Simulation summary

Crystal  Symmetry  Theory  zz component of the As electric-field-gradient tensor in its principal axis system [×10²¹ V/m²]  As quadrupolar asymmetry parameter ηQ  Unsigned quadrupole coupling constant (QCC) of As [MHz]  Highest NQR transition frequency for As [MHz]  zz component of the S electric-field-gradient tensor in its principal axis system [×10²¹ V/m²]  S quadrupolar asymmetry parameter ηQ
Sc8As3Te4S  R-3m  r2SCAN  -0.49  0.81  3.70  2.04  -0.37  0.00